Calculated properties

F6Rb4Sr in No. 167
functional: r2SCAN shifted to the HSE06 gap
absorption threshold for vertical transitions at α = 1 μm⁻¹: 7.92 eV
calculated absorption onset energy minus bandgap: 0.04 eV
absorption threshold for vertical transitions at α = 10 μm⁻¹: 9.07 eV
linear absorption coefficient (direct transitions, 589 nm): 0.00 per μm
photovoltaic efficiency limit of a 0.5 μm film from direct optical transitions: 0.0 %

BiCaClS2 in No. 12
functional: r2SCAN+rVV10 shifted to the HSE06 gap
absorption threshold for vertical transitions at α = 1 μm⁻¹: 3.25 eV
calculated absorption onset energy minus bandgap: 0.44 eV
absorption threshold for vertical transitions at α = 10 μm⁻¹: 3.55 eV
linear absorption coefficient (direct transitions, 589 nm): 0.00 per μm
photovoltaic efficiency limit of a 0.5 μm film from direct optical transitions: 2.4 %

KLiAg2Cl4 in I222
functional: r2SCAN+rVV10 shifted to the HSE06 gap
absorption threshold for vertical transitions at α = 1 μm⁻¹: 3.96 eV
calculated absorption onset energy minus bandgap: 1.24 eV
absorption threshold for vertical transitions at α = 10 μm⁻¹: 4.70 eV
linear absorption coefficient (direct transitions, 589 nm): 0.00 per μm
photovoltaic efficiency limit of a 0.5 μm film from direct optical transitions: 0.1 %

Ge2P2S6 in No. 14
functional: r2SCAN shifted to the HSE06 gap
absorption threshold for vertical transitions at α = 1 μm⁻¹: 3.07 eV
calculated absorption onset energy minus bandgap: 0.27 eV
absorption threshold for vertical transitions at α = 10 μm⁻¹: 3.26 eV
linear absorption coefficient (direct transitions, 589 nm): 0.00 per μm
photovoltaic efficiency limit of a 0.5 μm film from direct optical transitions: 3.8 %

ClO3RbU in No. 11
functional: r2SCAN shifted to the HSE06 gap
absorption threshold for vertical transitions at α = 1 μm⁻¹: 3.90 eV
calculated absorption onset energy minus bandgap: 0.09 eV
absorption threshold for vertical transitions at α = 10 μm⁻¹: 4.26 eV
linear absorption coefficient (direct transitions, 589 nm): 0.00 per μm
photovoltaic efficiency limit of a 0.5 μm film from direct optical transitions: 0.1 %

Br6CdKSc in No. 163
functional: r2SCAN+rVV10 shifted to the HSE06 gap
absorption threshold for vertical transitions at α = 1 μm⁻¹: 4.29 eV
calculated absorption onset energy minus bandgap: 0.01 eV
absorption threshold for vertical transitions at α = 10 μm⁻¹: 4.63 eV
linear absorption coefficient (direct transitions, 589 nm): 0.00 per μm
photovoltaic efficiency limit of a 0.5 μm film from direct optical transitions: 0.0 %

BaCuF7Fe in No. 5
functional: r2SCAN+U shifted to the HSE06 gap
absorption threshold for vertical transitions at α = 1 μm⁻¹: 4.32 eV
calculated absorption onset energy minus bandgap: 0.07 eV
absorption threshold for vertical transitions at α = 10 μm⁻¹: 5.69 eV
linear absorption coefficient (direct transitions, 589 nm): 0.00 per μm
photovoltaic efficiency limit of a 0.5 μm film from direct optical transitions: 0.0 %

BiSc(PO4)2 in P-3m1
functional: r2SCAN shifted to the HSE06 gap with spin–orbit coupling
absorption threshold for vertical transitions at α = 1 μm⁻¹: 4.25 eV
calculated absorption onset energy minus bandgap: 0.03 eV
absorption threshold for vertical transitions at α = 10 μm⁻¹: 4.40 eV
linear absorption coefficient (direct transitions, 589 nm): 0.00 per μm
photovoltaic efficiency limit of a 0.5 μm film from direct optical transitions: 0.0 %

AsCuO4Pb in No. 2
functional: r2SCAN shifted to the HSE06 gap
absorption threshold for vertical transitions at α = 1 μm⁻¹: 3.47 eV
calculated absorption onset energy minus bandgap: 0.18 eV
absorption threshold for vertical transitions at α = 10 μm⁻¹: 4.24 eV
linear absorption coefficient (direct transitions, 589 nm): 0.00 per μm
photovoltaic efficiency limit of a 0.5 μm film from direct optical transitions: 1.3 %

FrPb(CO3)F in P-6m2
functional: r2SCAN shifted to the HSE06 gap with spin–orbit coupling
absorption threshold for vertical transitions at α = 1 μm⁻¹: 4.33 eV
calculated absorption onset energy minus bandgap: 0.28 eV
absorption threshold for vertical transitions at α = 10 μm⁻¹: 4.61 eV
linear absorption coefficient (direct transitions, 589 nm): 0.00 per μm
photovoltaic efficiency limit of a 0.5 μm film from direct optical transitions: 0.0 %

AsCoO6Zn2 in No. 15
functional: r2SCAN+U shifted to the HSE06 gap
absorption threshold for vertical transitions at α = 1 μm⁻¹: 4.52 eV
calculated absorption onset energy minus bandgap: 0.27 eV
absorption threshold for vertical transitions at α = 10 μm⁻¹: 4.63 eV
linear absorption coefficient (direct transitions, 589 nm): 0.00 per μm
photovoltaic efficiency limit of a 0.5 μm film from direct optical transitions: 0.0 %

F6NaNiSc in No. 163
functional: r2SCAN+U shifted to the HSE06 gap
absorption threshold for vertical transitions at α = 1 μm⁻¹: 6.66 eV
calculated absorption onset energy minus bandgap: 0.06 eV
absorption threshold for vertical transitions at α = 10 μm⁻¹: 7.70 eV
linear absorption coefficient (direct transitions, 589 nm): 0.00 per μm
photovoltaic efficiency limit of a 0.5 μm film from direct optical transitions: 0.0 %

Na3V(SO4)3 in P-1
functional: r2SCAN+U shifted to the HSE06 gap
absorption threshold for vertical transitions at α = 1 μm⁻¹: 3.12 eV
calculated absorption onset energy minus bandgap: 0.16 eV
absorption threshold for vertical transitions at α = 10 μm⁻¹: 4.99 eV
linear absorption coefficient (direct transitions, 589 nm): 0.00 per μm
photovoltaic efficiency limit of a 0.5 μm film from direct optical transitions: 1.4 %

CrFeO3 in No. 148
functional: r2SCAN+U shifted to the HSE06 gap
absorption threshold for vertical transitions at α = 1 μm⁻¹: 2.84 eV
calculated absorption onset energy minus bandgap: 0.09 eV
absorption threshold for vertical transitions at α = 10 μm⁻¹: 3.05 eV
linear absorption coefficient (direct transitions, 589 nm): 0.00 per μm
photovoltaic efficiency limit of a 0.5 μm film from direct optical transitions: 6.3 %

Cs2F7Hg2Tl in No. 139
functional: r2SCAN shifted to the HSE06 gap
absorption threshold for vertical transitions at α = 1 μm⁻¹: 4.76 eV
calculated absorption onset energy minus bandgap: 1.18 eV
absorption threshold for vertical transitions at α = 10 μm⁻¹: 5.42 eV
linear absorption coefficient (direct transitions, 589 nm): 0.00 per μm
photovoltaic efficiency limit of a 0.5 μm film from direct optical transitions: 0.0 %

Cl6Rb2Sr in No. 12
functional: r2SCAN+rVV10 shifted to the HSE06 gap
absorption threshold for vertical transitions at α = 1 μm⁻¹: 4.22 eV
calculated absorption onset energy minus bandgap: 0.01 eV
absorption threshold for vertical transitions at α = 10 μm⁻¹: 4.26 eV
linear absorption coefficient (direct transitions, 589 nm): 0.00 per μm
photovoltaic efficiency limit of a 0.5 μm film from direct optical transitions: 0.0 %

BaCl8PbSr2 in No. 47
functional: r2SCAN+rVV10 shifted to the HSE06 gap
absorption threshold for vertical transitions at α = 1 μm⁻¹: 5.45 eV
calculated absorption onset energy minus bandgap: 0.02 eV
absorption threshold for vertical transitions at α = 10 μm⁻¹: 5.90 eV
linear absorption coefficient (direct transitions, 589 nm): 0.00 per μm
photovoltaic efficiency limit of a 0.5 μm film from direct optical transitions: 0.0 %

CeCoF6Rb in No. 74
functional: r2SCAN+U shifted to the HSE06 gap
absorption threshold for vertical transitions at α = 1 μm⁻¹: 4.71 eV
calculated absorption onset energy minus bandgap: 0.32 eV
absorption threshold for vertical transitions at α = 10 μm⁻¹: 8.68 eV
linear absorption coefficient (direct transitions, 589 nm): 0.00 per μm
photovoltaic efficiency limit of a 0.5 μm film from direct optical transitions: 0.0 %

Cs2Al2O(AsO4)2 in P-1
functional: r2SCAN shifted to the HSE06 gap
absorption threshold for vertical transitions at α = 1 μm⁻¹: 6.25 eV
calculated absorption onset energy minus bandgap: 0.32 eV
absorption threshold for vertical transitions at α = 10 μm⁻¹: 7.30 eV
linear absorption coefficient (direct transitions, 589 nm): 0.00 per μm
photovoltaic efficiency limit of a 0.5 μm film from direct optical transitions: 0.0 %

CsF6NaPu in No. 163
functional: r2SCAN shifted to the HSE06 gap
absorption threshold for vertical transitions at α = 1 μm⁻¹: 6.81 eV
calculated absorption onset energy minus bandgap: 2.82 eV
absorption threshold for vertical transitions at α = 10 μm⁻¹: 8.04 eV
linear absorption coefficient (direct transitions, 589 nm): 0.00 per μm
photovoltaic efficiency limit of a 0.5 μm film from direct optical transitions: 0.0 %

α-AlCaF5
functional: r2SCAN shifted to the HSE06 gap
absorption threshold for vertical transitions at α = 1 μm⁻¹: 10.03 eV
calculated absorption onset energy minus bandgap: 0.39 eV
absorption threshold for vertical transitions at α = 10 μm⁻¹: 10.87 eV
linear absorption coefficient (direct transitions, 589 nm): 0.00 per μm
photovoltaic efficiency limit of a 0.5 μm film from direct optical transitions: 0.0 %

Na4CeDy3S8 in R-3m
functional: r2SCAN shifted to the HSE06 gap
remark: 4f levels left out
absorption threshold for vertical transitions at α = 1 μm⁻¹: 3.07 eV
calculated absorption onset energy minus bandgap: 0.30 eV
absorption threshold for vertical transitions at α = 10 μm⁻¹: 5.50 eV
linear absorption coefficient (direct transitions, 589 nm): 0.00 per μm
photovoltaic efficiency limit of a 0.5 μm film from direct optical transitions: 3.3 %

ordered Mg0.5Zn0.5O in No. 26
functional: r2SCAN shifted to the HSE06 gap
absorption threshold for vertical transitions at α = 1 μm⁻¹: 3.89 eV
calculated absorption onset energy minus bandgap: 0.03 eV
absorption threshold for vertical transitions at α = 10 μm⁻¹: 4.52 eV
linear absorption coefficient (direct transitions, 589 nm): 0.00 per μm
photovoltaic efficiency limit of a 0.5 μm film from direct optical transitions: 0.1 %

Cr3MgO13P3 in No. 11
functional: r2SCAN+U shifted to the HSE06 gap
absorption threshold for vertical transitions at α = 1 μm⁻¹: 3.60 eV
calculated absorption onset energy minus bandgap: 0.20 eV
absorption threshold for vertical transitions at α = 10 μm⁻¹: 5.44 eV
linear absorption coefficient (direct transitions, 589 nm): 0.00 per μm
photovoltaic efficiency limit of a 0.5 μm film from direct optical transitions: 0.8 %